Within r²SCAN+rVV10, a Cr (110) coating on SnO (001) (remark: this method failed its lab check) is found to have a W_sep of 1.74 J m⁻², a work of adhesion (capped at twice the metal surface energy) of 1.74 J m⁻² and a contact angle of 116 deg.